r2SCAN+rVV10 predicts that BaSi$_2$Se$_5$ [Fd-3m, no. 227] has a total magnetic moment per atom of 0.00 μ_B/atom. r2SCAN+U gives VCoO$_3$ [C2/m, no. 12] a total magnetic moment per atom of 0.00 μ_B/atom. r2SCAN+rVV10 predicts that Bi$_5$Hg$_2$Li$_5$ [P4/mmm, no. 123] has a total magnetic moment per atom of 0.00 μ_B/atom. r2SCAN+rVV10 predicts that La$_3$Ge$_4$Br [P-4m2, no. 115] has a total magnetic moment per atom of 0.00 μ_B/atom.